Simulation summary

According to DFT-r2SCAN, YCu4Si2 (Cmmm) has a G of 67.6 GPa, a Young's modulus of elasticity of 173 GPa, a Poisson's ratio ν of 0.28, a D_calc of 6.55 g/cc, a bulk modulus B of 131 GPa and an elastic anisotropy index Aᵁ of 0.74.
At the r2SCAN+rVV10 level, C4H12O10Sr (P-1, triclinic) shows a G of 9.8 GPa, a Young's modulus of elasticity of 26.6 GPa, a Poisson's ratio ν of 0.36, a D_calc of 2.10 g/cc, a bulk modulus B of 25.9 GPa and an elastic anisotropy index Aᵁ of 4.8.
At the DFT-r2SCAN level, YBiO3 (C2/c) shows a G of 39.1 GPa, a Young's modulus of elasticity of 98.6 GPa, a Poisson's ratio ν of 0.26, a D_calc of 7.02 g/cc, a bulk modulus B of 64.8 GPa and an elastic anisotropy index Aᵁ of 0.68.
According to DFT-r2SCAN, orthorhombic Sr2ScGaO5 has a G of 63.4 GPa, a Young's modulus of elasticity of 162 GPa, a Poisson's ratio ν of 0.28, a D_calc of 4.82 g/cc, a bulk modulus B of 122 GPa and an elastic anisotropy index Aᵁ of 0.09.
At the DFT-r2SCAN level, the magnesium hafnium sulfide Mg6HfS8 (Fm-3m, cubic) shows a G of 46.9 GPa, a Young's modulus of elasticity of 115 GPa, a Poisson's ratio ν of 0.22, a D_calc of 3.40 g/cc, a bulk modulus B of 68.5 GPa and an elastic anisotropy index Aᵁ of 0.02.
According to DFT-r2SCAN, BAsO3 (P2_12_12_1, orthorhombic) has a G of 15 GPa and a Young's modulus of elasticity of 34 GPa.
At the DFT-r2SCAN level, ScZrMnAl2Si (Cmc2_1, orthorhombic) shows a G of 84 GPa and a Young's modulus of elasticity of 201 GPa.
According to r2SCAN+rVV10, LiAs (P21/c) has a G of 22 GPa and a Young's modulus of elasticity of 54 GPa.
At the DFT-r2SCAN level, HfRhPtIn intermetallic (I-4m2, tetragonal) shows a G of 71.1 GPa, a Young's modulus of elasticity of 190 GPa, a Poisson's ratio ν of 0.33, a D_calc of 14.4 g/cc, a bulk modulus B of 190 GPa and an elastic anisotropy index Aᵁ of 0.91.
According to DFT-r2SCAN, YbRhSn intermetallic (P-62m, hexagonal) has a G of 32.2 GPa, a Young's modulus of elasticity of 87.3 GPa, a Poisson's ratio ν of 0.36, a D_calc of 10.5 g/cc, a bulk modulus B of 101 GPa and an elastic anisotropy index Aᵁ of 0.82.
According to DFT-r2SCAN, shandite Co3Sn2S2 has a G of 63.4 GPa, a Young's modulus of elasticity of 160 GPa, a Poisson's ratio ν of 0.26, a D_calc of 7.36 g/cc, a bulk modulus B of 113 GPa and an elastic anisotropy index Aᵁ of 0.23. Experimentally, Co3Sn2S2 (R-3m) has a density of 7.29 g/cm³ (rhombohedral, 123 K, calculated from X-ray cell).
At the r2SCAN+U level, the calcium nickel oxide Ca2Ni2O5 (Pbam, orthorhombic) shows a G of 55.2 GPa, a Young's modulus of elasticity of 144 GPa, a Poisson's ratio ν of 0.30, a D_calc of 4.60 g/cc, a bulk modulus B of 122 GPa and an elastic anisotropy index Aᵁ of 0.95.
At the DFT-PBEsol level, the strontium yttrium gallium sulfide SrY9Ga2S8 (P2/m, monoclinic) shows a G of 52 GPa and a Young's modulus of elasticity of 130 GPa.
According to DFT-r2SCAN, Ga4GeSb2Te (I-42m, tetragonal) has a G of 34 GPa and a Young's modulus of elasticity of 84 GPa.
At the DFT-r2SCAN level, ordered Ta0.25Nb0.75N (P-6m2, hexagonal) shows a G of 236 GPa and a Young's modulus of elasticity of 575 GPa.
At the DFT-r2SCAN level, the copper gold gallium oxide CuAuGa2O4 (P-6m2, hexagonal) shows a G of 63.0 GPa, a Young's modulus of elasticity of 169 GPa, a Poisson's ratio ν of 0.34, a D_calc of 8.40 g/cc, a bulk modulus B of 171 GPa and an elastic anisotropy index Aᵁ of 2.5.